r2SCAN+SOC run on Ba₃CaBi₂O₉ (P3̄m1) (remark: The undoped crystal's own electrons and holes change the coefficient by 10 μV/K or more up to 10¹⁹ per cm³ at 600 K and up to 10²⁰ at 900 K, and the second set's often at heavier doping and lower temperature too. Those values, of which some even have their sign reversed, hang on the gap, and on giving electrons and holes the same relaxation time. r2SCAN usually makes a gap too narrow. HSE06 gives these bands a gap of 1.38 eV) finished: undoped Seebeck coefficient α at 300 K (scattering rate ∝ DOS) = -851 uV/K, undoped Seebeck coefficient α at 600 K (scattering rate ∝ DOS) = -396 uV/K, undoped Seebeck coefficient α at 900 K (scattering rate ∝ DOS) = -250 uV/K
HSE06+SOC run on Ba5Sn3 (I4/mcm) finished: undoped Seebeck coefficient α at 600 K (scattering rate ∝ DOS) = 37 uV/K, undoped Seebeck coefficient α at 900 K (scattering rate ∝ DOS) = 40 uV/K
HSE06+SOC run on BiSnBS₄ (P2₁) finished: undoped Seebeck coefficient α at 900 K (scattering rate ∝ DOS) = 741 uV/K
r2SCAN+SOC run on molybdenum disulfide (P6̄m2) finished: undoped Seebeck coefficient α at 900 K (scattering rate ∝ DOS) = 501 uV/K
r2SCAN+SOC run on rubidium diuranate (P2₁/c) finished: undoped Seebeck coefficient α at 900 K (scattering rate ∝ DOS) = -370 uV/K
HSE06+SOC run on Ba₆Hf₅S₁₆ (I4/mmm) finished: undoped Seebeck coefficient α at 900 K (scattering rate ∝ DOS) = -744 uV/K
HSE06+SOC run on YRh₃C (Pm3̄m) finished: undoped Seebeck coefficient α at 300 K (scattering rate ∝ DOS) = 16 uV/K, undoped Seebeck coefficient α at 600 K (scattering rate ∝ DOS) = 70 uV/K, undoped Seebeck coefficient α at 900 K (scattering rate ∝ DOS) = 75 uV/K
r2SCAN+SOC run on AuSbF₆ (Fm3̄m) (remark: The undoped crystal's own electrons and holes change the coefficient by 10 μV/K or more up to 10²⁰ per cm³ at 600 K and up to 10²⁰ at 900 K, and the second set's often at heavier doping and lower temperature too. Those values, of which some even have their sign reversed, hang on the gap, and on giving electrons and holes the same relaxation time. r2SCAN usually makes a gap too narrow. HSE06 gives these bands a gap of 1.70 eV) finished: undoped Seebeck coefficient α at 300 K (scattering rate ∝ DOS) = -697 uV/K, undoped Seebeck coefficient α at 600 K (scattering rate ∝ DOS) = -339 uV/K, undoped Seebeck coefficient α at 900 K (scattering rate ∝ DOS) = -231 uV/K
HSE06+SOC run on AlB2-type hafnium diboride finished: undoped Seebeck coefficient α at 300 K (scattering rate ∝ DOS) = -3 uV/K, undoped Seebeck coefficient α at 600 K (scattering rate ∝ DOS) = -4 uV/K, undoped Seebeck coefficient α at 900 K (scattering rate ∝ DOS) = -5 uV/K
r2SCAN+SOC run on Y₃Cu₃Sb₄ (I4̄3d) (remark: The undoped crystal's own electrons and holes change the coefficient by 10 μV/K or more up to 10¹⁹ per cm³ at 600 K and up to 10²⁰ at 900 K, and the second set's often at heavier doping and lower temperature too. Those values, of which some even have their sign reversed, hang on the gap, and on giving electrons and holes the same relaxation time. r2SCAN usually makes a gap too narrow. HSE06 gives these bands a gap of 0.51 eV) finished: undoped Seebeck coefficient α at 300 K (scattering rate ∝ DOS) = -573 uV/K, undoped Seebeck coefficient α at 600 K (scattering rate ∝ DOS) = -302 uV/K, undoped Seebeck coefficient α at 900 K (scattering rate ∝ DOS) = -205 uV/K
r2SCAN+SOC run on Cu₂P₇ (C2/m) (remark: The undoped crystal's own electrons and holes change the coefficient by 10 μV/K or more up to 10¹⁸ per cm³ at 900 K, and the second set's often at heavier doping and lower temperature too. Those values hang on the gap, and on giving electrons and holes the same relaxation time. r2SCAN usually makes a gap too narrow) finished: undoped Seebeck coefficient α at 600 K (scattering rate ∝ DOS) = 466 uV/K, undoped Seebeck coefficient α at 900 K (scattering rate ∝ DOS) = 291 uV/K
r2SCAN+SOC run on ZnPo (F-43m) (remark: The undoped crystal's own electrons and holes change the coefficient by 10 μV/K or more up to 10¹⁹ per cm³ at 300 K, up to 10¹⁹ at 600 K and up to 10²⁰ at 900 K, and the second set's often at heavier doping and lower temperature too. Those values, of which some even have their sign reversed, hang on the gap, and on giving electrons and holes the same relaxation time. r2SCAN can close a real gap. HSE06 gives these bands no gap) finished: undoped Seebeck coefficient α at 300 K (scattering rate ∝ DOS) = -84 uV/K, undoped Seebeck coefficient α at 600 K (scattering rate ∝ DOS) = -75 uV/K, undoped Seebeck coefficient α at 900 K (scattering rate ∝ DOS) = -67 uV/K
r2SCAN+SOC run on GeRuSe (Pmn2₁) (remark: The undoped crystal's own electrons and holes change the coefficient by 10 μV/K or more up to 10¹⁸ per cm³ at 600 K and up to 10²⁰ at 900 K, and the second set's often at heavier doping and lower temperature too. Those values, of which some even have their sign reversed, hang on the gap, and on giving electrons and holes the same relaxation time. r2SCAN usually makes a gap too narrow. HSE06 gives these bands a gap of 1.10 eV) finished: undoped Seebeck coefficient α at 600 K (scattering rate ∝ DOS) = -448 uV/K, undoped Seebeck coefficient α at 900 K (scattering rate ∝ DOS) = -326 uV/K
r2SCAN+SOC run on Sn3SeS2 (P-3m1) (remark: The undoped crystal's own electrons and holes change the coefficient by 10 μV/K or more up to 10¹⁹ per cm³ at 300 K, up to 10²⁰ at 600 K and up to 10²⁰ at 900 K, and the second set's often at heavier doping and lower temperature too. Those values, of which some even have their sign reversed, hang on the gap, and on giving electrons and holes the same relaxation time. r2SCAN usually makes a gap too narrow. HSE06 gives these bands a gap of 0.16 eV) finished: undoped Seebeck coefficient α at 300 K (scattering rate ∝ DOS) = -29 uV/K, undoped Seebeck coefficient α at 900 K (scattering rate ∝ DOS) = 3 uV/K
HSE06+SOC run on Ba₃Ir(CN)₃ (P6₃/m) finished: undoped Seebeck coefficient α at 600 K (scattering rate ∝ DOS) = -942 uV/K, undoped Seebeck coefficient α at 900 K (scattering rate ∝ DOS) = -636 uV/K
r2SCAN+SOC run on CaBiO3 (R3) (remark: The undoped crystal's own electrons and holes change the coefficient by 10 μV/K or more up to 10¹⁹ per cm³ at 900 K, and the second set's often at heavier doping and lower temperature too. Those values hang on the gap, and on giving electrons and holes the same relaxation time. r2SCAN usually makes a gap too narrow. HSE06 gives these bands a gap of 1.66 eV) finished: undoped Seebeck coefficient α at 600 K (scattering rate ∝ DOS) = -865 uV/K, undoped Seebeck coefficient α at 900 K (scattering rate ∝ DOS) = -568 uV/K
HSE06+SOC run on Mg₂TiTa₂N₆ (C2/m) finished: undoped Seebeck coefficient α at 900 K (scattering rate ∝ DOS) = -244 uV/K
HSE06+SOC run on Ba₃Cd₂Sb₄ (C2/m) finished: undoped Seebeck coefficient α at 300 K (scattering rate ∝ DOS) = -32 uV/K, undoped Seebeck coefficient α at 600 K (scattering rate ∝ DOS) = -44 uV/K, undoped Seebeck coefficient α at 900 K (scattering rate ∝ DOS) = -59 uV/K
HSE06+SOC run on AlSiP (P3m1) finished: undoped Seebeck coefficient α at 900 K (scattering rate ∝ DOS) = -408 uV/K
r2SCAN+SOC run on Ti2TeSe6 (C2/m) (remark: The undoped crystal's own electrons and holes change the coefficient by 10 μV/K or more up to 10¹⁹ per cm³ at 300 K, up to 10²⁰ at 600 K and up to 10²⁰ at 900 K, and the second set's often at heavier doping and lower temperature too. Those values hang on the gap, and on giving electrons and holes the same relaxation time. r2SCAN usually makes a gap too narrow. HSE06 gives these bands a gap of 0.38 eV) finished: undoped Seebeck coefficient α at 300 K (scattering rate ∝ DOS) = 108 uV/K, undoped Seebeck coefficient α at 600 K (scattering rate ∝ DOS) = 88 uV/K, undoped Seebeck coefficient α at 900 K (scattering rate ∝ DOS) = 73 uV/K
r2SCAN+SOC run on BaLaAuSeS₂ (Cmcm) finished: undoped Seebeck coefficient α at 900 K (scattering rate ∝ DOS) = -523 uV/K
r2SCAN+SOC run on Sr₂SnBiP (P2₁/m) (remark: The undoped crystal's own electrons and holes change the coefficient by 10 μV/K or more up to 10¹⁹ per cm³ at 600 K and up to 10²⁰ at 900 K, and the second set's often at heavier doping and lower temperature too. Those values, of which some even have their sign reversed, hang on the gap, and on giving electrons and holes the same relaxation time. r2SCAN usually makes a gap too narrow. HSE06 gives these bands a gap of 0.40 eV) finished: undoped Seebeck coefficient α at 300 K (scattering rate ∝ DOS) = -519 uV/K, undoped Seebeck coefficient α at 600 K (scattering rate ∝ DOS) = -301 uV/K, undoped Seebeck coefficient α at 900 K (scattering rate ∝ DOS) = -217 uV/K
r2SCAN+SOC run on perovskite LiNiH₃ (remark: The undoped crystal's own electrons and holes change the coefficient by 10 μV/K or more up to 10²¹ per cm³ at 300 K, up to 10²¹ at 600 K and up to 10²¹ at 900 K, and the second set's often at heavier doping and lower temperature too. Those values, of which some even have their sign reversed, hang on the overlap, and on giving electrons and holes the same relaxation time. r2SCAN can close a real gap. HSE06 gives these bands no gap) finished: undoped Seebeck coefficient α at 300 K (scattering rate ∝ DOS) = -4 uV/K, undoped Seebeck coefficient α at 600 K (scattering rate ∝ DOS) = -8 uV/K, undoped Seebeck coefficient α at 900 K (scattering rate ∝ DOS) = -12 uV/K
HSE06+SOC run on IrGa₃ (P4₂/mnm) finished: undoped Seebeck coefficient α at 300 K (scattering rate ∝ DOS) = -56 uV/K, undoped Seebeck coefficient α at 600 K (scattering rate ∝ DOS) = -48 uV/K, undoped Seebeck coefficient α at 900 K (scattering rate ∝ DOS) = -39 uV/K
r2SCAN+SOC run on CuZn₂AlSe₄ (I4̄2m) finished: undoped Seebeck coefficient α at 900 K (scattering rate ∝ DOS) = -779 uV/K
HSE06+SOC run on Bi₃O₂S₃ (I4/mmm) finished: undoped Seebeck coefficient α at 300 K (scattering rate ∝ DOS) = -630 uV/K, undoped Seebeck coefficient α at 600 K (scattering rate ∝ DOS) = -361 uV/K, undoped Seebeck coefficient α at 900 K (scattering rate ∝ DOS) = -254 uV/K